First-principles data

r2SCAN meta-GGA gives Sc2Pt2Ga3Sn [Cm] an unscreened free-electron (Drude) plasma energy of 3.62 eV, an unscreened plasma energy (minimum over polarisation directions) of 2.76 eV, a lowest plasmon excitation energy of 14.88 eV, a solar absorptivity of the opaque material of 45 %, a visible transmittance T_vis at a film thickness of 10 nm of 21 % and an energy width ΔE of the hyperbolic window of 0.00 eV.
r2SCAN meta-GGA predicts that La2PtCu [P21/m] has an unscreened free-electron (Drude) plasma energy of 4.06 eV, an unscreened plasma energy (minimum over polarisation directions) of 3.76 eV, a lowest plasmon excitation energy of 11.80 eV, a −Re(ε)/Im(ε) at a wavelength of 633 nm of 0.34, a solar absorptivity of the opaque material of 41 % and a visible transmittance T_vis at a film thickness of 10 nm of 39 %.
r2SCAN meta-GGA gives RhPtSi [F-43m] an unscreened free-electron (Drude) plasma energy of 7.15 eV, a lowest plasmon excitation energy of 22.27 eV, a −Re(ε)/Im(ε) at a wavelength of 633 nm of 0.20, a solar absorptivity of the opaque material of 35 %, a visible transmittance T_vis at a film thickness of 10 nm of 23 % and a mean imaginary part of the interband dielectric function from 800 to 2500 nm of 16.
r2SCAN meta-GGA predicts that Sc3Rh2Ga [P4/mmm] has an unscreened free-electron (Drude) plasma energy of 4.27 eV, an unscreened plasma energy (minimum over polarisation directions) of 3.87 eV, a lowest plasmon excitation energy of 12.97 eV, a −Re(ε)/Im(ε) at a wavelength of 633 nm of 0.21, a solar absorptivity of the opaque material of 44 % and a visible transmittance T_vis at a film thickness of 10 nm of 34 %.
r2SCAN meta-GGA predicts that Fe3Ni2 [Immm] has an unscreened free-electron (Drude) plasma energy of 6.58 eV, an unscreened plasma energy (minimum over polarisation directions) of 6.41 eV, a lowest plasmon excitation energy of 12.07 eV, a −Re(ε)/Im(ε) at a wavelength of 633 nm of 0.16, a solar absorptivity of the opaque material of 35 % and a visible transmittance T_vis at a film thickness of 10 nm of 20 %.
r2SCAN meta-GGA gives PdSe2 [Pnnm] an unscreened free-electron (Drude) plasma energy of 4.50 eV, an unscreened plasma energy (minimum over polarisation directions) of 4.13 eV, a lowest plasmon excitation energy of 19.08 eV, a −Re(ε)/Im(ε) at a wavelength of 633 nm of 0.14, a solar absorptivity of the opaque material of 46 % and a visible transmittance T_vis at a film thickness of 10 nm of 37 %.
r2SCAN meta-GGA predicts that RhPdPt2 [P4/mmm] has an unscreened free-electron (Drude) plasma energy of 7.51 eV, an unscreened plasma energy (minimum over polarisation directions) of 7.38 eV, a −Re(ε)/Im(ε) at a wavelength of 633 nm of 0.90, a solar absorptivity of the opaque material of 21 %, a visible transmittance T_vis at a film thickness of 10 nm of 15 % and an energy width ΔE of the hyperbolic window of 0.00 eV.
r2SCAN meta-GGA gives Nb2CoPd [P4/mmm] an unscreened free-electron (Drude) plasma energy of 5.37 eV, an unscreened plasma energy (minimum over polarisation directions) of 4.58 eV, a lowest plasmon excitation energy of 13.27 eV, a −Re(ε)/Im(ε) at a wavelength of 633 nm of 0.31, a solar absorptivity of the opaque material of 35 % and a visible transmittance T_vis at a film thickness of 10 nm of 18 %.